DFT results

r2SCAN with HSE06 band edges predicts that a vacant Hg site in CuHg2BS4 (I-4) (site 2c at 0 0.5 0.25, in the growth that favours it most) has a formation energy with Fermi level at valence band top (charge +2) of 1.02 eV, a formation energy with Fermi level at valence band top (charge +1) of 1.93 eV, a formation energy with Fermi level at valence band top (charge 0) of 1.76 eV, a formation energy with Fermi level at valence band top (charge -1) of 1.83 eV and a formation energy with Fermi level at valence band top (charge -2) of 1.96 eV.

r2SCAN+rVV10 with HSE06 band edges gives a vacant H site in C17H17O5P (P2_1) (site 2a at 0.45 0.4 0.39, in equilibrium with the phases into which the crystal would decompose) (remark: further charges may be stable) a formation energy with Fermi level at valence band top (charge +1) of 2.55 eV and a formation energy with Fermi level at valence band top (charge 0) of 2.30 eV.